## tetragonal SmNiRuGe2 (#119)
PBEsol+U results
remark: doubtful: the cell isn't fully relaxed
magnetization M: 1.06 Bohr magnetons per atom

## monoclinic Lu(OH)2Cl (#11), temperature: 300 K
r²SCAN+rVV10 results
phonon frequency at which cumulative κ_lat reaches 50% of the total: 53 cm^-1
phonon frequency at which cumulative κ_lat reaches 90% of the total: 160 cm^-1